compound, symmetry, method, result
Zr2PtCu, P21/m, r2SCAN, N(E_F) 0.69 per eV per atom
cubic Ba4Bi3O12Sn, "Im-3m, cubic", r2SCAN, absolute reflectance anisotropy between polarizations at 633 nm 0 points; ⟨ε_2^inter⟩ (λ = 800–2500 nm) 4.7; mean absorption cross section per unit volume of a small sphere in water at wavelengths from 700 to 1350 nm 24.0 μm² per μm³; mean absorption cross section per unit volume of a small sphere in water at wavelengths from 400 to 700 nm 6.0 μm² per μm³